Simulation summary

r²SCAN predicts that Ca₄Cu₂P₃I [P-3m1] has a cell volume V (10 atoms) of 225.4 Å³.
PBEsol predicts that SrCu₂GeS₃Se [P1] has a cell volume V (8 atoms) of 168.1 Å³.
HSE06 predicts that Ga₃AlN₂Sb₂ [Cmm2] has a unit-cell volume of 295.8 Å³, a number of formula units Z of 2 and a volume per atom of 18.49 Å³.
r²SCAN predicts that Gd₂B [R-3m] has a volume of the unit cell (hexagonal axes) of 228.7 Å³, a number of atoms in the cell of 9 and a volume per atom of 25.41 Å³.
PBEsol gives B₃Al₄As₆P [Imm2] a cell volume V (Z = 2) of 512.6 Å³.
MEAM (force field) predicts that Co [Fm-3m] has a cell volume V of 44.28 Å³, a number of atoms in the cell of 4 and a volume per atom of 11.07 Å³.
PET-MAD-S 1.6 (machine-learned potential) gives Ga₅AlP₆ [P3m1] a unit cell volume of 243.2 Å³ and a number of formula units Z of 1.
MS2 predicts that Heusler Rh2MnGe [Fm-3m] has a unit cell volume of 216.8 Å³ and a number of atoms in the cell of 16.
r²SCAN+rVV10 gives Cs2NiSe16 [P4212] a unit cell volume (Z = 2) of 1162 Å³ and a volume per atom of 30.57 Å³.
PET-OMat-S (machine-learned potential) predicts that KMnCl3 [Pm-3m] has a unit-cell volume (5 atoms) of 129.4 Å³.
r²SCAN+D3(BJ)-ATM gives MgZn₃Te₄ [Pm] a volume of the conventional unit cell of 235.5 Å³ and a number of formula units Z of 1.
PBEsol predicts that InSn [P6₃/mmc] has a cell volume V of 113.2 Å³, a number of formula units Z of 2 and a volume per atom of 28.31 Å³.
PBE+D3(BJ) gives S [P3₂21] (remark: doubtful) a unit-cell volume (3 atoms) of 70.00 Å³.
r²SCAN gives Rh₂ZrO₅ [P-1] a unit cell volume (Z = 6) of 557.3 Å³.
PBEsol+D3 gives GaP a volume of the conventional unit cell (Z = 4) of 162.4 Å³ and a volume per atom of 20.31 Å³.
rSCAN predicts that Pt₂Al [Fm-3m] has a conventional cell volume (12 atoms) of 193.0 Å³.
SevenNet-0 (machine-learned potential) gives CaCu₃PdZn₂ [Fmm2] a unit-cell volume (28 atoms) of 438.6 Å³.
PET-OMAD-S (machine-learned potential) gives Hg₈Se₃Te₅ [P3m1] a cell volume V of 519.1 Å³ and a number of formula units Z of 1.
SevenNet-0 (machine-learned potential) predicts that LiP₃O₈ [C2/m] has a cell volume (Z = 2) of 284.4 Å³ and a volume per atom of 11.85 Å³.
PBEsol gives ordered Zn₀.₅Hg₀.₅Se [P3m1] a unit cell volume (8 atoms) of 204.5 Å³.
r²SCAN+rVV10 predicts that CuTiTeO₅ [Pmma] has a unit-cell volume (16 atoms) of 186.9 Å³.
PET-OMat-S (machine-learned potential) gives MnCo [P4/mmm] a volume of the conventional unit cell (Z = 1) of 21.34 Å³.
r²SCAN predicts that La6CuIn2 [P-62m] has a volume of the conventional unit cell of 288.3 Å³ and a number of atoms in the cell of 9.
PET-MAD-S 1.6 (machine-learned potential) predicts that Y₄As₂Se₃ [P-6m2] has a volume of the unit cell of 252.2 Å³ and a number of formula units Z of 1.
optPBE-vdW gives SrTlSCl [R3m] a unit cell volume (hexagonal axes, Z = 3) of 382.1 Å³.
optB86b-vdW predicts that CO₂ [P4₂/mnm] has a volume of the unit cell of 87.12 Å³ and a number of formula units Z of 2.
r²SCAN gives Mn₃RuSnSb₃ [C2/c] a conventional cell volume of 654.1 Å³ and a number of atoms in the cell of 32.
r²SCAN gives Mg₅O₃ [I4/mmm] a unit-cell volume (16 atoms) of 196.6 Å³.
r²SCAN gives CoNiSi4 [Fd-3m] a unit cell volume (96 atoms) of 1211 Å³ and a volume per atom of 12.61 Å³.
r²SCAN gives Fe₂CuGe [P6₃/mmc] a volume of the conventional unit cell (8 atoms) of 106.2 Å³.
r²SCAN gives Hf₆Co₄Cu₅Au [Amm2] a cell volume V (32 atoms) of 495.5 Å³.
HSE06 gives Ag2CdPbO4 [I-42m] a unit cell volume of 276.1 Å³ and a number of formula units Z of 2.